Task: estimate the r2SCAN result for BaNi<sub>5</sub>Si<sub>3</sub> (No. 63).
Answer: field gradient Vzz (Ba) 10.8 ×10²¹ V/m², field gradient's asymmetry (Ba) 0.18, quadrupole coupling size (Ba) 61.6 MHz and highest NQR line (Ba) 31.0 MHz

Q: What does r2SCAN give for Lu<sub>2</sub>PoO<sub>2</sub> (No. 139)?
A: The field gradient Vzz (Lu) is 20.7 ×10²¹ V/m², the field gradient's asymmetry (Lu) is 0.00, the quadrupole coupling size (Lu) is 1743 MHz, the highest NQR line (Lu) is 374 MHz, the field gradient Vzz (Po) is -6.33 ×10²¹ V/m² and the field gradient's asymmetry (Po) is 0.00.

Task: estimate the r²SCAN+rVV10 result for 1T-CoTe<sub>2</sub>.
Answer: field gradient Vzz (Co) 1.66 ×10²¹ V/m², field gradient's asymmetry (Co) 0.00, quadrupole coupling size (Co) 16.8 MHz, highest NQR line (Co) 3.60 MHz, field gradient Vzz (Te) 1.26 ×10²¹ V/m² and field gradient's asymmetry (Te) 0.00

Task: estimate the r2SCAN result for K<sub>3</sub>Tl<sub>2</sub>RhO<sub>6</sub> (No. 12).
Answer: field gradient Vzz (Tl) 19.5 ×10²¹ V/m², field gradient's asymmetry (Tl) 0.01, field gradient Vzz (Rh) -1.59 ×10²¹ V/m² and field gradient's asymmetry (Rh) 0.02

Task: estimate the r²SCAN+U result for Cs<sub>3</sub>Mn<sub>2</sub>Cl<sub>2</sub>F<sub>5</sub> (No. 139).
Answer: field gradient Vzz (Mn) -3.44 ×10²¹ V/m², field gradient's asymmetry (Mn) 0.00, quadrupole coupling size (Mn) 27.4 MHz, highest NQR line (Mn) 8.23 MHz, field gradient Vzz (Cl) 7.39 ×10²¹ V/m² and field gradient's asymmetry (Cl) 0.00

Task: estimate the r²SCAN+rVV10 result for C<sub>18</sub>H<sub>18</sub>INOS (No. 2).
Answer: field gradient Vzz (I) 1.77 ×10²¹ V/m², field gradient's asymmetry (I) 0.98, quadrupole coupling size (I) 29.5 MHz and highest NQR line (I) 7.83 MHz

Q: What does r2SCAN give for Sr<sub>2</sub>Zn<sub>3</sub>Ga<sub>4</sub>Al (No. 115)?
A: The field gradient Vzz (Sr) is 2.48 ×10²¹ V/m², the field gradient's asymmetry (Sr) is 0.20, the quadrupole coupling size (Sr) is 18.3 MHz, the highest NQR line (Sr) is 3.04 MHz, the field gradient Vzz (Al) is -1.46 ×10²¹ V/m² and the field gradient's asymmetry (Al) is 0.00.

Task: estimate the r²SCAN+U+rVV10 result for MoBrCl<sub>3</sub> (No. 2).
Answer: field gradient Vzz (Mo) 14.6 ×10²¹ V/m², field gradient's asymmetry (Mo) 0.41, quadrupole coupling size (Mo) 7.78 MHz, highest NQR line (Mo) 2.26 MHz, field gradient Vzz (Br) -32.7 ×10²¹ V/m² and field gradient's asymmetry (Br) 0.26

Q: What does r2SCAN give for MnCuAl<sub>2</sub> (No. 123)?
A: The field gradient Vzz (Mn) is -0.35 ×10²¹ V/m², the field gradient's asymmetry (Mn) is 0.00, the quadrupole coupling size (Mn) is 2.76 MHz, the highest NQR line (Mn) is 0.829 MHz, the field gradient Vzz (Cu) is 3.16 ×10²¹ V/m² and the field gradient's asymmetry (Cu) is 0.00.

Q: What does r2SCAN give for Y<sub>4</sub>PtIn (No. 216)?
A: The field gradient Vzz (In) is 12.6 ×10²¹ V/m², the field gradient's asymmetry (In) is 0.00, the quadrupole coupling size (In) is 236 MHz and the highest NQR line (In) is 39.3 MHz.

Task: estimate the r2SCAN result for Ti<sub>4</sub>Fe<sub>3</sub>Co (No. 47).
Answer: field gradient Vzz (Co) 1.14 ×10²¹ V/m², field gradient's asymmetry (Co) 0.18, quadrupole coupling size (Co) 11.6 MHz and highest NQR line (Co) 2.47 MHz

Task: estimate the r2SCAN result for ordered VW<sub>2.5</sub>Mo<sub>2.5</sub> (No. 12).
Answer: field gradient Vzz (V) -0.33 ×10²¹ V/m², field gradient's asymmetry (V) 0.44, quadrupole coupling size (V) 0.417 MHz and highest NQR line (V) 0.088 MHz

Task: estimate the r2SCAN result for Y<sub>3</sub>ZnN (No. 62).
Answer: field gradient Vzz (Zn) 1.59 ×10²¹ V/m², field gradient's asymmetry (Zn) 1, quadrupole coupling size (Zn) 4.68 MHz, highest NQR line (Zn) 1.24 MHz, field gradient Vzz (N) -0.50 ×10²¹ V/m² and field gradient's asymmetry (N) 0.55

Task: estimate the r2SCAN result for Ir<sub>2</sub>NbGa (No. 139).
Answer: field gradient Vzz (Nb) -3.72 ×10²¹ V/m², field gradient's asymmetry (Nb) 0.00, quadrupole coupling size (Nb) 28.7 MHz, highest NQR line (Nb) 4.79 MHz, field gradient Vzz (Ga) 3.15 ×10²¹ V/m² and field gradient's asymmetry (Ga) 0.00

Task: estimate the r²SCAN+rVV10 result for Ag<sub>2</sub>InSiTe<sub>4</sub> (No. 42).
Answer: field gradient Vzz (Si) -0.77 ×10²¹ V/m² and field gradient's asymmetry (Si) 0.45

Q: What does r²SCAN+rVV10 give for C<sub>12</sub>H<sub>16</sub>Cl<sub>2</sub>O<sub>3</sub>S (No. 2)?
A: The field gradient Vzz (S) is 7.55 ×10²¹ V/m², the field gradient's asymmetry (S) is 0.16, the quadrupole coupling size (S) is 12.7 MHz and the highest NQR line (S) is 6.36 MHz.